- monoclinic SrPb<sub>2</sub>BiAuS<sub>5</sub> in Cm: rev-vdW-DF2 magnetic moment 0.00 μB per formula unit
- SrCrS2 in P4/nmm: r2SCAN (remark: another spin order may be lower) magnetic moment 4.0 μB per formula unit
- orthorhombic V<sub>2</sub>CrSi in Ama2: r2SCAN magnetic moment 0.00 μB per formula unit
- trigonal LiSbTeO<sub>6</sub> in P-31c: r2SCAN magnetic moment 0.00 μB per formula unit
- hexagonal LiEuAs in P6<sub>3</sub>/mmc: PBE magnetic moment 7.00 μB per formula unit
- hexagonal TlBeF<sub>3</sub> in P-62m: r2SCAN+rVV10 magnetic moment 0.00 μB per formula unit
- orthorhombic SrPa<sub>2</sub>O<sub>6</sub> in Fddd: r2SCAN magnetic moment 0.00 μB per formula unit
- orthorhombic PtFe<sub>5</sub> in Cmmm: PBE magnetic moment 13.86 μB per formula unit
- triclinic La<sub>2</sub>Tc<sub>2</sub>O<sub>9</sub> in P-1: r2SCAN magnetic moment 0.00 μB per formula unit
- Tl2MnBr4Cl2 in I4/mmm: PBEsol+SOC (remark: other calculations of this phase find no net moment) magnetic moment 3.00 μB per formula unit
- hexagonal Hf<sub>6</sub>IrSb<sub>2</sub> in P-62m: r2SCAN magnetic moment 0.00 μB per formula unit
- trigonal Zr<sub>2</sub>CSe<sub>2</sub> in P-3m1: r2SCAN+rVV10 magnetic moment 0.00 μB per formula unit
- monoclinic Na<sub>2</sub>CdH<sub>4</sub> in P2<sub>1</sub>/m: r2SCAN magnetic moment 0.00 μB per formula unit
- Hf2MoO5 in P-1: r2SCAN magnetic moment 0.00 μB per formula unit
- cubic Li<sub>2</sub>Ir<sub>2</sub>Zn<sub>3</sub>Ga in Pn-3m: r2SCAN magnetic moment 0.00 μB per formula unit
- double perovskite La2NiO6Ru: r2SCAN+U magnetic moment 0.00 μB per formula unit